RuY5 in C2/m, no. 12
functional: DFT (r2SCAN)
E_hull: 78 meV atom⁻¹
atomization energy per atom: 4.60 eV atom⁻¹
DOS at E_F: 0.75 per eV per atom
γ_band: 10.68 mJ/(mol K²)
density: 5.22 g/cm^3

Zn3Pt2Sr4 in C2/m, no. 12
functional: DFT (r2SCAN)
E_hull: 60 meV atom⁻¹
atomization energy per atom: 3.09 eV atom⁻¹
DOS at E_F: 0.54 per eV per atom
γ_band: 11.34 mJ/(mol K²)
density: 6.34 g/cm^3
ΔE_f with SOC: -0.520 eV atom⁻¹

Zn8Ag4Mg in Pmm2, no. 25
functional: DFT (r2SCAN)
E_hull: 76 meV atom⁻¹
atomization energy per atom: 1.92 eV atom⁻¹
DOS at E_F: 0.27 per eV per atom
γ_band: 8.2 mJ/(mol K²)
density: 7.74 g/cm^3

HfRh in Pm-3m
functional: DFT (r2SCAN)
isochoric heat capacity C_V at T = 50 K: 27.4 J/(mol K)
isochoric heat capacity C_V at T = 100 K: 41.8 J/(mol K)
isochoric heat capacity C_V at T = 200 K: 47.6 J/(mol K)
isochoric heat capacity C_V at T = 298 K: 48.8 J/(mol K)
isochoric heat capacity C_V at T = 600 K: 49.6 J/(mol K)
isochoric heat capacity C_V at T = 1000 K: 49.8 J/(mol K)

CrWB2 in I4_1md, no. 109
functional: PBEsol+DMFT
electronic specific-heat coefficient γ: 5.388 mJ/(mol K²)

Bi2Sc3Sb in Immm, no. 71
functional: r2SCAN+rVV10
E_hull: 8 meV atom⁻¹
atomization energy per atom: 4.37 eV atom⁻¹
DOS at E_F: 0.16 per eV per atom
γ_band: 2.22 mJ/(mol K²)
density: 7.12 g/cm^3
ΔE_f with SOC: -0.936 eV atom⁻¹

OsU3Na4N8 in R-3m, no. 166
functional: DFT (r2SCAN)
E_hull: 120 meV atom⁻¹
atomization energy per atom: 5.08 eV atom⁻¹
DOS at E_F: 0.03 per eV per atom
γ_band: 1.3 mJ/(mol K²)
density: 8.41 g/cm^3
ΔE_f with SOC: -0.932 eV atom⁻¹

Ir4ZrCaSi4 in P4/mmm, no. 123
functional: DFT (r2SCAN)
E_hull: 7 meV atom⁻¹
atomization energy per atom: 6.51 eV atom⁻¹
DOS at E_F: 0.21 per eV per atom
γ_band: 5.0 mJ/(mol K²)
density: 10.49 g/cm^3
ΔE_f with SOC: -0.993 eV atom⁻¹

Pd6ZnAl3 in P21/m
functional: DFT (r2SCAN)
E_hull: 52 meV atom⁻¹
atomization energy per atom: 4.43 eV atom⁻¹
DOS at E_F: 0.30 per eV per atom
γ_band: 7.2 mJ/(mol K²)
density: 9.12 g/cm^3

InZnMg2Sr in I4mm, no. 107
functional: DFT (r2SCAN)
E_hull: 34 meV atom⁻¹
atomization energy per atom: 2.09 eV atom⁻¹
DOS at E_F: 0.62 per eV per atom
γ_band: 7.35 mJ/(mol K²)
density: 4.03 g/cm^3

CdB2GeO6 in R-3, no. 148
functional: DFT-PBEsol
lowest optical phonon frequency at Γ (imaginary shown as negative): 140.9 cm⁻¹
mean clamped-ion dielectric constant: 3.697
orientation-averaged linear thermal expansion coefficient α_L(300 K): 6.320 ppm/°C
Grüneisen coefficient at a temperature of 300 K: 1.050
isobaric heat capacity C_p at T = 300 K: 158.0 J/(mol K)
entropy at 298.15 K: 146.0 J/(mol K)

Bi2InCa2 in P6_3/mmc, no. 194
functional: r2SCAN+rVV10
E_hull: 108 meV atom⁻¹
atomization energy per atom: 3.12 eV atom⁻¹
DOS at E_F: 0.44 per eV per atom
γ_band: 5.20 mJ/(mol K²)
density: 6.51 g/cm^3
ΔE_f with SOC: -0.681 eV atom⁻¹

Fe15V4Ti4Si9 in F-43m, no. 216
functional: r2SCAN, harmonic
band-edge frequency ratio f_upper/f_lower of the first phononic bandgap calculated with r2SCAN (1 if no gap exists): 1
zero-point energy (r2SCAN): 48.6 meV atom⁻¹
vibrational entropy S_vib at 298 K (r2SCAN): 710 J/(mol K)

PtAl co-doped with Zn (1 of 12 Pt sites) and Pb (1 of 12 Al sites)
functional: DFT (r2SCAN)
remark: it fails the test of stability
relative volume change upon formation from the pure elements: -5.97 %
heat of formation: -0.904 eV/atom
energy above competing phases: 0.12 eV/atom

In4AuPd5 in P4/mmm, no. 123, (100) plane strained biaxially by +3%
functional: PBEsol+DMFT
electronic specific-heat coefficient γ: 8.45 mJ/(mol K²)

AlNi2Pt6(100) in C2/m, no. 12, 8.1 Å slab
functional: PBEsol+DMFT
electronic specific-heat coefficient γ: 54.351 mJ/(mol K²)

Ga4Pt3MgBa2 in P-4m2, no. 115
functional: DFT (r2SCAN)
E_hull: 105 meV atom⁻¹
atomization energy per atom: 4.15 eV atom⁻¹
DOS at E_F: 0.62 per eV per atom
γ_band: 14.6 mJ/(mol K²)
density: 8.86 g/cm^3
ΔE_f with SOC: -0.717 eV atom⁻¹

Gd2SrO4 in Pnma, no. 62
functional: a learned potential, harmonic, on a structure that the potential relaxed and DFT didn't
MLIP ratio of the top to the bottom of the first phonon gap (1 if gapless): 1.1
ZPE (MLIP): 49.3 meV atom⁻¹
S_vib (298 K, MLIP): 175.7 J/(mol K)

Ni5Sn in P-62m, no. 189
functional: PBEsol+DMFT
electronic specific-heat coefficient γ: 25.254 mJ/(mol K²)

Cu3BaO4 in Cmmm, no. 65
functional: DFT (r2SCAN)
vibrational entropy at 50 K: 19.2 J/(mol K)
vibrational entropy at 100 K: 60.8 J/(mol K)
vibrational entropy at 200 K: 139.2 J/(mol K)
vibrational entropy at 298 K: 200.8 J/(mol K)
vibrational entropy at 600 K: 326.4 J/(mol K)
vibrational entropy at 1000 K: 424.8 J/(mol K)

Ir4Y5Ge10 in P4/mbm, no. 127
functional: DFT (r2SCAN)
E_hull: 4 meV atom⁻¹
atomization energy per atom: 5.47 eV atom⁻¹
DOS at E_F: 0.35 per eV per atom
γ_band: 15.4 mJ/(mol K²)
density: 8.86 g/cm^3
ΔE_f with SOC: -0.837 eV atom⁻¹

VO3H2 in C2/c, no. 15
functional: r2SCAN+U+rVV10
isochoric heat capacity C_V at T = 50 K: 6.6 J/(mol K)
isochoric heat capacity C_V at T = 100 K: 24.6 J/(mol K)
isochoric heat capacity C_V at T = 200 K: 57.6 J/(mol K)
isochoric heat capacity C_V at T = 298 K: 79.2 J/(mol K)
isochoric heat capacity C_V at T = 600 K: 111.6 J/(mol K)
isochoric heat capacity C_V at T = 1000 K: 127.8 J/(mol K)

SnCaGe in P3m1, no. 156
functional: DFT (r2SCAN)
E_hull: 41 meV atom⁻¹
atomization energy per atom: 3.59 eV atom⁻¹
DOS at E_F: 0.08 per eV per atom
γ_band: 0.54 mJ/(mol K²)
density: 4.78 g/cm^3
ΔE_f with SOC: -0.514 eV atom⁻¹

CuZnGa3 in C2/m
functional: DFT (r2SCAN)
E_hull: 107 meV atom⁻¹
atomization energy per atom: 2.73 eV atom⁻¹
DOS at E_F: 0.32 per eV per atom
γ_band: 3.80 mJ/(mol K²)
density: 6.83 g/cm^3